Crystal; Symmetry; Case; Theory; Remark; Result
Sr3SeS2; P-3m1; holes; HSE06 + SOC; -; "Seebeck coefficient α for a doping density of 1e+18/cm³ at 900 K 672 uV/K; Seebeck coefficient α for a doping density of 1e+19/cm³ at 900 K 475 uV/K; Seebeck coefficient α for a doping density of 1e+20/cm³ at 900 K 284 uV/K; Seebeck coefficient α for a doping density of 1e+21/cm³ at 900 K 128 uV/K"
LaPdP; P63/mmc; holes; HSE06 + SOC; -; "Seebeck coefficient α for a doping density of 1e+18/cm³ at 900 K -6 uV/K; Seebeck coefficient α for a doping density of 1e+20/cm³ at 900 K -1 uV/K; Seebeck coefficient α for a doping density of 1e+21/cm³ at 900 K 32 uV/K"
HgZnS2; P-4m2; electrons; r²SCAN + SOC; -; "Seebeck coefficient α for a doping density of 1e+18/cm³ at 900 K -370 uV/K; Seebeck coefficient α for a doping density of 1e+19/cm³ at 900 K -191 uV/K; Seebeck coefficient α for a doping density of 1e+20/cm³ at 900 K -69 uV/K"
BaMg5Si3 (barium magnesium silicide); Cmcm; p-type carriers; r²SCAN + SOC; The undoped crystal's own electrons and holes change the coefficient by 10 μV/K or more up to 10¹⁹ per cm³ at 300 K, up to 10²⁰ at 600 K and up to 10²⁰ at 900 K, and the second set's often at heavier doping and lower temperature too. Those values, of which some even have their sign reversed, hang on the overlap, and on giving electrons and holes the same relaxation time. r2SCAN can close a real gap. HSE06 gives these bands a gap of 0.07 eV; "Seebeck coefficient α for a doping density of 1e+18/cm³ at 900 K -7 uV/K; Seebeck coefficient α for a doping density of 1e+19/cm³ at 900 K 0 uV/K; Seebeck coefficient α for a doping density of 1e+20/cm³ at 900 K 62 uV/K; Seebeck coefficient α for a doping density of 1e+21/cm³ at 900 K 88 uV/K"
SnTaF7 (tin tantalum fluoride); P2_1/m; p-type carriers; HSE06 + SOC; -; "Seebeck coefficient α for a doping density of 1e+18/cm³ at 900 K 825 uV/K; Seebeck coefficient α for a doping density of 1e+19/cm³ at 900 K 626 uV/K; Seebeck coefficient α for a doping density of 1e+20/cm³ at 900 K 428 uV/K; Seebeck coefficient α for a doping density of 1e+21/cm³ at 900 K 226 uV/K"
Ba3Ag2Zn2P4 (barium silver zinc phosphide); P-3m1; electron transport; r²SCAN + SOC; The undoped crystal's own electrons and holes change the coefficient by 10 μV/K or more up to 10²⁰ per cm³ at 300 K, up to 10²⁰ at 600 K and up to 10²⁰ at 900 K, and the second set's often at heavier doping and lower temperature too. Those values, of which some even have their sign reversed, hang on the overlap, and on giving electrons and holes the same relaxation time. r2SCAN can close a real gap; Seebeck coefficient α for a doping density of 1e+21/cm³ at 900 K -94 uV/K
Ga3AsS3; Cm; p-type carriers; r²SCAN + SOC; -; "Seebeck coefficient α for a doping density of 1e+18/cm³ at 900 K 669 uV/K; Seebeck coefficient α for a doping density of 1e+19/cm³ at 900 K 475 uV/K; Seebeck coefficient α for a doping density of 1e+20/cm³ at 900 K 278 uV/K; Seebeck coefficient α for a doping density of 1e+21/cm³ at 900 K 87 uV/K"
SrGeWO6; P312; electron transport; HSE06 + SOC; -; "Seebeck coefficient α for a doping density of 1e+18/cm³ at 900 K -656 uV/K; Seebeck coefficient α for a doping density of 1e+19/cm³ at 900 K -458 uV/K; Seebeck coefficient α for a doping density of 1e+20/cm³ at 900 K -264 uV/K; Seebeck coefficient α for a doping density of 1e+21/cm³ at 900 K -91 uV/K"
AgAlSe2 (silver aluminum selenide); P4_2/m; electron transport; r²SCAN + SOC; -; "Seebeck coefficient α for a doping density of 1e+18/cm³ at 900 K -602 uV/K; Seebeck coefficient α for a doping density of 1e+19/cm³ at 900 K -405 uV/K; Seebeck coefficient α for a doping density of 1e+20/cm³ at 900 K -223 uV/K; Seebeck coefficient α for a doping density of 1e+21/cm³ at 900 K -117 uV/K"
LaAlTe2 (lanthanum aluminum telluride); Pm; electron transport; HSE06 + SOC; -; "Seebeck coefficient α for a doping density of 1e+18/cm³ at 900 K -106 uV/K; Seebeck coefficient α for a doping density of 1e+19/cm³ at 900 K -403 uV/K; Seebeck coefficient α for a doping density of 1e+20/cm³ at 900 K -244 uV/K; Seebeck coefficient α for a doping density of 1e+21/cm³ at 900 K -116 uV/K"
ScAl(BO3)2; R-3; electron transport; HSE06 + SOC; -; "Seebeck coefficient α for a doping density of 1e+18/cm³ at 900 K -849 uV/K; Seebeck coefficient α for a doping density of 1e+19/cm³ at 900 K -651 uV/K; Seebeck coefficient α for a doping density of 1e+20/cm³ at 900 K -453 uV/K; Seebeck coefficient α for a doping density of 1e+21/cm³ at 900 K -256 uV/K"
SnGe2O6; C2/c; p-type carriers; HSE06 + SOC; -; "Seebeck coefficient α for a doping density of 1e+18/cm³ at 900 K 840 uV/K; Seebeck coefficient α for a doping density of 1e+19/cm³ at 900 K 642 uV/K; Seebeck coefficient α for a doping density of 1e+20/cm³ at 900 K 444 uV/K; Seebeck coefficient α for a doping density of 1e+21/cm³ at 900 K 250 uV/K"